r2SCAN, harmonic gives ScCu2Te3 (C2/m, monoclinic) a maximum phonon energy ħω_max (r²SCAN) of 245 cm-1, a lowest r2SCAN vibrational frequency among modes that double the unit cell (negative for an imaginary mode) of 21 cm-1, an upper bound over lower bound of the lowest forbidden phonon frequency range (DFT-r2SCAN, 1 if there is none) of 1, a r2SCAN rms vibrational amplitude of Cu per Cartesian direction at 0 K of 0.0501 Å, a copper phonon band centre ωav (r2SCAN) of 130 cm-1 and a ⟨F⟩_Cu (r²SCAN) of 72 N/m.
r2SCAN, harmonic gives Sn3Ba (P63/mmc, hexagonal) a maximum phonon energy ħω_max (r²SCAN) of 142 cm-1, a lowest r2SCAN vibrational frequency among modes that double the unit cell (negative for an imaginary mode) of 25 cm-1, an upper bound over lower bound of the lowest forbidden phonon frequency range (DFT-r2SCAN, 1 if there is none) of 1, a r2SCAN rms vibrational amplitude of Sn per Cartesian direction at 0 K of 0.0445 Å, a tin phonon band centre ωav (r2SCAN) of 85 cm-1 and a ⟨F⟩_Sn (r²SCAN) of 56 N/m.